| formula | symmetry | functional | result |
|---|---|---|---|
| Cr2 Cu5 O18 P4 | C2/m | r2SCAN+U | mean spins with what they induce (Cr) 3 μB |
| Mg1 Ni1 O6 Si2 | C2/c | r2SCAN+U | mean spins with what they induce (Ni) 2 μB |